Calculated properties

Within r2SCAN+rVV10, orthorhombic ordered Ba0.75Sr0.25Te (Cmmm, orthorhombic) is found to have a volume of the unit cell (16 atoms) of 666.2 Å³ and a volume per atom of 41.64 Å³.
rhombohedral Ac2ScGaO6 (R-3, rhombohedral) was studied in r2SCAN, where its volume of the unit cell (hexagonal axes) equals 392.1 Å³ and its number of formula units Z equals 3.
Within PBEsol+D4, trigonal RbNaTeBr6 (P312, trigonal) is found to have a volume of the unit cell of 325.7 Å³, a number of atoms in the cell of 9 and a volume per atom of 36.19 Å³.
MgTaAu2 (Pmmm) was studied in MS-B86bl, where its volume of the unit cell (Z = 1) equals 68.91 Å³ and its volume per atom equals 17.23 Å³.
orthorhombic LaHI2 (Cmcm, orthorhombic) was studied in HSE06+D3, where its volume of the unit cell equals 488.1 Å³ and its number of formula units Z equals 4.
Hf5Se6Te4 (Cm) was studied in rVV10, where its volume of the unit cell equals 853.5 Å³, its number of atoms in the cell equals 30 and its volume per atom equals 28.45 Å³.
CsLaIr4Si4 (P4/nmm) was studied in r2SCAN, where its volume of the unit cell (Z = 2) equals 420.8 Å³.
Pb(OH)I (Pnma) was studied in r2SCAN, where its volume of the unit cell equals 353.8 Å³, its number of formula units Z equals 4 and its volume per atom equals 22.11 Å³.
orthorhombic Mn2FeSn3 (Cmmm, orthorhombic) was studied in PET-OMat-S (machine-learned potential), where its volume of the unit cell equals 222.7 Å³ and its number of atoms in the cell equals 12.
tetragonal MnAl2Te4 (I-42m, tetragonal) was studied in HISS, where its volume of the unit cell equals 445.8 Å³, its number of atoms in the cell equals 14 and its volume per atom equals 31.84 Å³.
MgHg3Se3Te (Amm2) was studied in MACE-MPA-0+D3(BJ) (machine-learned potential), where its volume of the unit cell equals 484.3 Å³ and its number of formula units Z equals 2.
Within r2SCAN, rhombohedral HfBeBi (R-3m, rhombohedral) is found to have a volume of the unit cell (hexagonal axes) of 388.1 Å³ and a number of formula units Z of 6.